Computed values

According to r2SCAN meta-GGA, Nb3GaN (space group Cmcm) has a near-Fermi-level density of states (DOS, window half-width ≈ 0.2 eV) of 0.466 states/eV per atom.
At the HSE06 hybrid DFT level, LaInN (space group P4/nmm) (remark: doubtful) shows a near-Fermi-level density of states (DOS, window half-width ≈ 0.2 eV) of 0.732 states/eV per atom.
According to DFT (PBEsol), Fe3CoPt2 (space group P2/m) ((010) plane strained biaxially by -3.6%) has a near-Fermi-level density of states (DOS, window half-width ≈ 0.2 eV) of 0.586 states/eV per atom, an electron spin polarization in an energy window around EF of -40.58 %, a maximum spin magnetic moment on a single atom of 2.765 μ_B and a mean in-plane stress (negative in compression) of -14.34 GPa.
According to DFT (PBEsol), AgLaY (space group Cmcm) (with the lattice vectors of MgLaY) has a near-Fermi-level density of states (DOS, window half-width ≈ 0.2 eV) of 1.224 states/eV per atom.
At the HISS level, LaZn4Pd (space group F-43m) shows a near-Fermi-level density of states (DOS, window half-width ≈ 0.2 eV) of 0.520 states/eV per atom.
According to DFT (PBEsol), Nb4VRh5 (space group P4/mmm) has a near-Fermi-level density of states (DOS, window half-width ≈ 0.2 eV) of 0.885 states/eV per atom.
According to HSE06 hybrid DFT, CaZnGa3 (space group I-4m2) has a near-Fermi-level density of states (DOS, window half-width ≈ 0.2 eV) of 0.169 states/eV per atom, a Hill-averaged shear modulus GH of 42.20 GPa, a Young's modulus (Voigt–Reuss–Hill average) of 102.3 GPa, a C11 of 110.1 GPa, a C12 of 26.56 GPa and a C13 of 31.15 GPa.
At the DFT-LDA level, YCuIn (space group C2/m) shows a near-Fermi-level density of states (DOS, window half-width ≈ 0.2 eV) of 0.600 states/eV per atom.
At the r2SCAN+D3(BJ)-ATM level, BaCaMg (space group I4mm) shows a near-Fermi-level density of states (DOS, window half-width ≈ 0.2 eV) of 1.038 states/eV per atom and a Fermi velocity averaged over the Fermi surface of 3.424 10⁵ m/s.
According to DFT-LDA, WNb4 (space group C2/m) has a near-Fermi-level density of states (DOS, window half-width ≈ 0.2 eV) of 1.199 states/eV per atom.
At the HSE06 hybrid DFT level, the (100) Mo2Rh2Pt5 surface (space group C2/m) (8.2 Å thick) (remark: doubtful: the k-mesh, or the interpolation on it, may be too coarse) shows a near-Fermi-level density of states (DOS, window half-width ≈ 0.2 eV) of 0.569 states/eV per atom.
At the r2SCAN+SOC level, the (10-10) surface of Ca3PdAl3Ge2 (space group P-62m) (18.0 Å film) shows a near-Fermi-level density of states (DOS, window half-width ≈ 0.2 eV) of 0.480 states/eV per atom.
According to WC, SrNi2As2 (space group I4/mmm) has a near-Fermi-level density of states (DOS, window half-width ≈ 0.2 eV) of 0.546 states/eV per atom.
At the DFT (PBEsol) level, Cu3AlS4 (space group I-42m) (+2.25% uniaxial strain along [001]) shows a near-Fermi-level density of states (DOS, window half-width ≈ 0.2 eV) of 0.653 states/eV per atom, a strain energy of 1.270 meV per atom and an applied uniaxial stress (σ > 0 for tension) of 1.149 GPa.
At the rSCAN level, FeIr2Ge (space group Fm-3m) shows a near-Fermi-level density of states (DOS, window half-width ≈ 0.2 eV) of 1.010 states/eV per atom, a Fermi velocity averaged over the Fermi surface of 3.038 10⁵ m/s, an electron spin polarization in an energy window around EF of -41.86 % and a maximum spin magnetic moment on a single atom of 3.190 μ_B.
At the DFT-LDA level, Ni2Cu3Al3 (space group P-62m) (remark: doubtful: the k-mesh, or the interpolation on it, may be too coarse) shows a near-Fermi-level density of states (DOS, window half-width ≈ 0.2 eV) of 0.275 states/eV per atom.
At the DFT (PBEsol) level, Fe2CoSn (space group F-43m) shows a near-Fermi-level density of states (DOS, window half-width ≈ 0.2 eV) of 0.650 states/eV per atom, a Fermi velocity averaged over the Fermi surface of 3.390 10⁵ m/s, an electron spin polarization in an energy window around EF of -15.99 %, a Hill-averaged shear modulus GH of 68.92 GPa, a Young's modulus (Voigt–Reuss–Hill average) of 184.0 GPa and a C11 of 230.6 GPa.
According to DFT (PBEsol), Ta5W4Mo (space group P4/mmm) (under uniaxial strain of -1.5% in the [110] direction) has a near-Fermi-level density of states (DOS, window half-width ≈ 0.2 eV) of 0.652 states/eV per atom, a strain energy of 2.600 meV per atom and an applied uniaxial stress (σ > 0 for tension) of -3.684 GPa.
At the DFT-LDA level, Au2PBi (space group I-42d) (on the lattice of In2PBi) shows a near-Fermi-level density of states (DOS, window half-width ≈ 0.2 eV) of 0.833 states/eV per atom.
At the HSE06 hybrid DFT level, PtAl (space group P3m1) shows a near-Fermi-level density of states (DOS, window half-width ≈ 0.2 eV) of 0.314 states/eV per atom.
At the SCAN level, Ni2CuSn (space group Amm2) (on the lattice of Ni2AgSn) shows a near-Fermi-level density of states (DOS, window half-width ≈ 0.2 eV) of 0.700 states/eV per atom.
According to r2SCAN+rVV10, SbBSe (space group R-3m) (+3% biaxial strain in the (0001) plane) has a near-Fermi-level density of states (DOS, window half-width ≈ 0.2 eV) of 0.137 states/eV per atom, a strain energy of 17.83 meV per atom and a mean in-plane stress (negative in compression) of 4.718 GPa.
According to revTPSS, Sr2PdAg (space group P21/m) has a near-Fermi-level density of states (DOS, window half-width ≈ 0.2 eV) of 0.498 states/eV per atom.
According to DFT (PBEsol), a (001) film of TaPt2 (about 8 Å thick ({11-20} on the underlying hexagonal axes), with V for the outermost Ta) has a near-Fermi-level density of states (DOS, window half-width ≈ 0.2 eV) of 0.697 states/eV per atom.